Calculated properties

At the HSE06@PBE level, wurtzite gallium mononitride in No. 186 (3 GPa) shows a theoretical band gap of 3.32 eV. Experiment gives GaN (hexagonal, P63mc) at ambient pressure a band gap of 3.45 eV. At the PBE+D3(BJ) level, GaTe in P63mc (remark: doubtful: the gap is so narrow that the bands may be crossed or inverted) shows a theoretical band gap of 0.08 eV. Experiment gives GaTe (layered, C2/m) a band gap of 1.66 eV (300 K). At the r²SCAN level, rhombohedral LaNi$_2$Ge in No. 166 shows a theoretical band gap of 0.00 eV. According to r²SCAN, orthorhombic Ge$_3$SiO$_8$ in No. 65 has a shear modulus of 165 GPa and a Young's modulus of 410 GPa. At the r²SCAN level, orthorhombic ZrBiSb in No. 62 shows a density of 9.17 g/cm³, an energy above competing phases of 63 meV/atom, a cohesive energy of 3.99 eV/atom and a states at Fermi level of 0.21 per eV per atom. At the r²SCAN level, ilmenite-type lithium metatantalate in No. 148 shows a density of 7.01 g/cm³, an energy above competing phases of 53 meV/atom and a cohesive energy of 6.50 eV/atom. Experiment gives LiTaO3 (trigonal, R3c) a density of 7.45 g/cm³ (single crystal, 298 K). According to RPBE against the same mixture, KVO3·H2O in Pna21 (compare: mixture) has an energy in RPBE above the mixture of its competing phases of 39 meV per atom. At the HSE level, CuInSi2As4 in P-42m shows a net moment of 0.00 μB/atom. According to PBEsol with the coupling to phonons, hexagonal Zn$_2$Al in No. 194 has a Sommerfeld coefficient γ of 2.60 mJ/(mol K²). According to r2SCAN+rVV10, orthorhombic NbO$_2$Br (niobium dioxide bromide) in No. 62 has a density of 4.92 g/cm³, an energy above competing phases of -11 meV/atom and a cohesive energy of 5.86 eV/atom. At the GGA-PBEsol level, rhombohedral Ca$_3$S$_2$F$_2$ in No. 166 shows a density of 2.86 g/cm³. According to a learned potential, harmonic, on a structure that the potential relaxed and DFT didn't, YSn3Br9 in R-3 has a lowest optical phonon at Γ (negative if imaginary) by a learned potential of 15 cm⁻¹, a highest phonon at Γ without the LO shift by a learned potential of 204 cm⁻¹, a lowest phonon among the waves that double the cell (negative if imaginary) by a learned potential of -14 cm⁻¹, a most imaginary phonon (negative, or 0 if there is none) by a learned potential of -14 cm⁻¹ and a top of the phonon spectrum by a learned potential of 236 cm⁻¹.